Simulation summary

Crystal, Symmetry, Theory, Remark, Volume [Å³ per atom]
Ba2Sr6RhAu, Fm-3m, DFT (r2SCAN), -, 46.6
Y2CuSn, P4/mmm, GAM, doubtful: it relaxed to a cell whose proportions differ from the given one's by over 8%, 24.6